First-principles data

| compound | space group | theory | unit cell volume [Å³] | number of atoms in the cell |
|---|---|---|---|---|
| Al3Ga3S6TeSe2 | Cm, no. 8 | r²SCAN | 708.8 | 30 |
| La2VPt3Ge4 | P-4m2 | r²SCAN | 195.5 | 10 |